Simulation summary

At the r2SCAN+rVV10 level, Ba2CaTe3 (P-3m1) shows an elastic stiffness constant C11 of 59.3 GPa, an elastic stiffness constant C12 of 19.0 GPa, an elastic stiffness constant C13 of 26.0 GPa, an elastic stiffness constant C33 of 55.4 GPa, an elastic stiffness constant C44 of 28.9 GPa and an elastic stiffness constant C14 of 10.0 GPa.
According to DFT-r2SCAN, Ti4Ir3Zn (Fmmm) has an elastic stiffness constant C11 of 290 GPa, an elastic stiffness constant C12 of 176 GPa, an elastic stiffness constant C13 of 143 GPa, an elastic stiffness constant C22 of 278 GPa, an elastic stiffness constant C23 of 192 GPa and an elastic stiffness constant C33 of 273 GPa.
At the DFT-r2SCAN level, BaZrSi2O7 (C2) shows an elastic stiffness constant C44 of 90.7 GPa, an elastic stiffness constant C55 of 82.9 GPa, an elastic stiffness constant C66 of 46.5 GPa, an elastic stiffness constant C15 of -10.0 GPa, an elastic stiffness constant C25 of 43.0 GPa and an elastic stiffness constant C35 of 13.0 GPa.
At the DFT-r2SCAN level, KSb2O4(PO4) (C2/c) shows an elastic stiffness constant C44 of 57.4 GPa, an elastic stiffness constant C55 of 53.2 GPa, an elastic stiffness constant C66 of 49.9 GPa, an elastic stiffness constant C15 of 20.1 GPa, an elastic stiffness constant C25 of 2.7 GPa and an elastic stiffness constant C35 of 2.1 GPa.